First-principles data

Calculations on BaPt2In2 (space group I4/mmm, #139) with r²SCAN yield an interband ε2 (0.5 eV) of 42, an interband ε2 (0.75 eV) of 45, an interband ε2 (1 eV) of 44, an interband ε2 (1.25 eV) of 22, an interband ε2 (1.5 eV) of 19 and an interband ε2 (2 eV) of 9.8.
Calculations on Sc2RhGe (space group P21/m) with r²SCAN yield an interband ε2 (0.5 eV) of 26, an interband ε2 (0.75 eV) of 25, an interband ε2 (1 eV) of 27, an interband ε2 (1.25 eV) of 29, an interband ε2 (1.5 eV) of 25 and an interband ε2 (2 eV) of 18.
Calculations on La7Co2Sn3 (space group Cmmm) with r²SCAN yield an interband ε2 (0.5 eV) of 48, an interband ε2 (0.75 eV) of 47, an interband ε2 (1 eV) of 42, an interband ε2 (1.25 eV) of 28, an interband ε2 (1.5 eV) of 25 and an interband ε2 (2 eV) of 20.
Calculations on NiPdAs4 (space group P21/c) with r²SCAN yield an interband ε2 (3 eV) of 26 and an interband ε2 (5 eV) of 8.4.
Calculations on Sr2Pt2Sn3 (space group C2/m, #12) with r²SCAN yield an interband ε2 (3 eV) of 8.6 and an interband ε2 (5 eV) of 6.3.
With r²SCAN, we obtain for CaPdAu3 (space group Cmcm) an interband ε2 (3 eV) of 8.8 and an interband ε2 (5 eV) of 5.0.
With r²SCAN, we obtain for TaFeRuGe (space group F-43m, #216) an interband ε2 (0.5 eV) of 36, an interband ε2 (0.75 eV) of 28, an interband ε2 (1 eV) of 24, an interband ε2 (1.25 eV) of 23, an interband ε2 (1.5 eV) of 19 and an interband ε2 (2 eV) of 20.
Calculations on PaHTeBr (space group R3m, #160) with r²SCAN+rVV10 yield an interband ε2 (0.5 eV) of 4.9, an interband ε2 (0.75 eV) of 2.4, an interband ε2 (1 eV) of 1.4, an interband ε2 (1.25 eV) of 1.4, an interband ε2 (1.5 eV) of 1.3 and an interband ε2 (2 eV) of 1.6.
With r²SCAN, we obtain for LaRh3GaB (space group Cmcm) an interband ε2 (0.5 eV) of 68, an interband ε2 (0.75 eV) of 50, an interband ε2 (1 eV) of 29, an interband ε2 (1.25 eV) of 25, an interband ε2 (1.5 eV) of 26 and an interband ε2 (2 eV) of 19.
With r²SCAN, we obtain for Ca2Au3Al4Si2 (space group Cmmm, #65) an interband ε2 (0.5 eV) of 45, an interband ε2 (0.75 eV) of 28, an interband ε2 (1 eV) of 23, an interband ε2 (1.25 eV) of 19, an interband ε2 (1.5 eV) of 13 and an interband ε2 (2 eV) of 10.
With r²SCAN, we obtain for MgRuGe (space group Pnma) an interband ε2 (0.5 eV) of 41, an interband ε2 (0.75 eV) of 42, an interband ε2 (1 eV) of 34, an interband ε2 (1.25 eV) of 34, an interband ε2 (1.5 eV) of 25 and an interband ε2 (2 eV) of 18.
With r²SCAN, we obtain for Y2Pt4Ga3Si (space group P-4m2, #115) an interband ε2 (0.5 eV) of 80, an interband ε2 (0.75 eV) of 60, an interband ε2 (1 eV) of 45, an interband ε2 (1.25 eV) of 35, an interband ε2 (1.5 eV) of 23 and an interband ε2 (2 eV) of 14.